Simulation summary

DFT (r2SCAN) run on Al4Co2Mn [#166] finished: net moment = 0.00 μB/formula unit
DFT (r2SCAN) run on CoBa3H5 [#140] finished: net moment = 0.00 μB/formula unit
r2SCAN+U run on CrCl [Cmcm] finished: net moment = 0.00 μB/formula unit
r2SCAN+rVV10 run on Ba2AgPuS5 [Cmc21] finished: net moment = 3.61 μB/formula unit
PBEsol+SOC run on Rh4Eu2AsP3 [#38] (remark: another spin order may be lower) finished: net moment = 13.28 μB/formula unit
DFT (PBEsol) run on Pt5PdFe3Mn [#25] (remark: not the ground state) finished: net moment = 14.46 μB/formula unit
DFT (r2SCAN) run on Pa3SmNd2O12 [#74] (remark: 4f moments left out) finished: net moment = 0.00 μB/formula unit
DFT (r2SCAN) run on orthorhombic Ag2SO4 finished: net moment = 0.00 μB/formula unit
r2SCAN+U run on Mg3FeAl8Si10O36 [C2] finished: net moment = 4.00 μB/formula unit
r2SCANh run on Nb2La2N5F [#8] finished: net moment = 0.00 μB/formula unit
DFT (r2SCAN) run on ZrMo2O8 [P213] finished: net moment = 0.00 μB/formula unit
r2SCAN+rVV10 run on NbAuMnS4 [#156] (remark: the magnetic order is undecided) finished: net moment = 0.86 μB/formula unit
r2SCAN+rVV10 run on FeYN2 [#122] finished: net moment = 0.00 μB/formula unit
DFT (r2SCAN) run on LaCu2Si2 [I4/mmm] finished: net moment = 0.00 μB/formula unit
r2SCAN+rVV10 run on Sr4Te3 [#166] finished: net moment = 0.00 μB/formula unit
r2SCAN+rVV10 run on BiAgSr [#194] finished: net moment = 0.00 μB/formula unit